First-principles data

Experimentally, Ba2BiInSe5 (Cmc21) has a band gap of 1.4 eV.
Task: estimate the DFT (PBEsol) result for Ba2BiInSe5 (Cmc21).
Answer: calculated band gap 1.0 eV

Task: estimate the HSE06 hybrid DFT result for HfRuRh2B (P4/mmm, #123).
Answer: calculated band gap 0.0 eV

Q: What does r2SCAN+D3(BJ) give for ZrTi4Se10 (P-3m1, #164) (pressure: 4 GPa)?
A: The calculated band gap is 0.0 eV.

Q: What does HSE06 hybrid DFT give for Sc5Te4 (I4/m, #87)?
A: The calculated band gap is 0.0 eV.

Task: estimate the HSE06 hybrid DFT result for TiTaMnNi (F-43m, #216) (+0.5% biaxial strain parallel to (001)).
Answer: calculated band gap 0.0 eV

Task: estimate the HISS result for Ru3WO8 (Immm) (remark: doubtful).
Answer: calculated band gap 1.2 eV

Task: estimate the rVV10 result for iron(III) iodide (FeI3) (R-3, #148).
Answer: calculated band gap 0.0 eV

Task: estimate the HSE06 hybrid DFT result for Al2ZnGeN4 (I-4, #82).
Answer: calculated band gap 4.1 eV

Task: estimate the GW (G0W0@HSE06) result for ZnGaAlTeSe3 (P1, #1) (start: HSE06).
Answer: calculated band gap 3.0 eV

Experiment gives YScO3 (phase not stated) a band gap of 5.8 eV (film, co-sputtered on Ge).
Task: estimate the HSE06 hybrid DFT result for YScO3 (P21/m).
Answer: calculated band gap 5.7 eV

Q: What does r2SCAN meta-GGA give for V4MnAl (C2/m, #12)?
A: The calculated band gap is 0.0 eV.

Task: estimate the HSE06 hybrid DFT result for YScP2 (P4/mmm).
Answer: calculated band gap 0.0 eV